Calculated properties

DFT (PBEsol) run on NbCu3 (P4/mmm) finished: conventional cell volume (4 atoms) = 51.80 Å³
r2SCAN meta-GGA run on CuInSiSe4 (C2) finished: conventional cell volume (Z = 2) = 352.9 Å³
MS0 run on CuAlSeS (Cc) finished: conventional cell volume = 318.4 Å³, number of formula units Z = 4
r²SCAN+U run on KNiZrF7 (Cmcm) finished: conventional cell volume = 566.4 Å³, number of formula units Z = 4
PET-MAD-S 1.6 (machine-learned potential) run on LiPb (Pmmn) finished: conventional cell volume (4 atoms) = 94.12 Å³
DFT-LDA run on LiZn2AlSe4 (I-4) finished: conventional cell volume = 346.4 Å³, number of formula units Z = 2
r2SCAN meta-GGA run on CuBiTe2 (I-42d) finished: conventional cell volume (16 atoms) = 541.9 Å³
SevenNet-0 (machine-learned potential) run on V8Al (Immm) finished: conventional cell volume = 247.2 Å³, number of atoms in the cell = 18
DFT (PBEsol) run on Nb2TaMo3W3 (Cm) finished: conventional cell volume (18 atoms) = 289.5 Å³, volume per atom = 16.09 Å³
DFT (PBEsol) run on beta′-AgZn (Pm-3m) finished: conventional cell volume (Z = 1) = 30.17 Å³
r2SCAN meta-GGA run on BaAgGe3 (Fmm2) finished: conventional cell volume = 460.8 Å³, number of formula units Z = 4
MACE-MPA-0+D3(BJ) (machine-learned potential) run on Sb2STe2 (R3m) finished: conventional cell volume (hexagonal axes) = 425.8 Å³, number of formula units Z = 3, volume per atom = 28.39 Å³
PET-MAD-S 1.6 (machine-learned potential) run on CuScTe2 (R-3m) finished: conventional cell volume (hexagonal axes, 12 atoms) = 292.4 Å³, volume per atom = 24.37 Å³
r2SCAN meta-GGA run on Lu2Cu2O5 (C2/m) finished: conventional cell volume (Z = 2) = 210.4 Å³
HSE06 hybrid DFT run on Pt2Ni3Sn4 (P3m1) finished: conventional cell volume (Z = 1) = 155.9 Å³
SevenNet-0 (machine-learned potential) run on ordered Hf0.25Ti0.75N (Cmmm) finished: conventional cell volume = 326.8 Å³, number of atoms in the cell = 32
r2SCAN meta-GGA run on Zn6Se5S (P31m) finished: conventional cell volume (12 atoms) = 266.4 Å³, volume per atom = 22.20 Å³
r2SCAN meta-GGA run on BaPdAs (P213) finished: conventional cell volume (12 atoms) = 312.7 Å³
r²SCAN+rVV10 run on ScGeBi3Se7 (P3m1) finished: conventional cell volume = 323.2 Å³, number of formula units Z = 1
r2SCAN meta-GGA run on Au4Ti3O8 (R-3m) finished: conventional cell volume (hexagonal axes) = 582.3 Å³, number of formula units Z = 3, volume per atom = 12.94 Å³
MACE-MPA-0+D3(BJ) (machine-learned potential) run on K2LaLuTe4 (C2/m) finished: conventional cell volume = 565.0 Å³, number of formula units Z = 2, volume per atom = 35.31 Å³
HISS run on ordered In0.25Ga0.75P0.25Sb0.25As0.5 (Pmm2) finished: conventional cell volume (8 atoms) = 195.9 Å³
PET-OMAD-S (machine-learned potential) run on GeGa2Te4 (I-4m2) finished: conventional cell volume (Z = 2) = 371.9 Å³, volume per atom = 26.57 Å³
r2SCAN meta-GGA run on LiBaBr3 (Ama2) finished: conventional cell volume (20 atoms) = 600.6 Å³, volume per atom = 30.03 Å³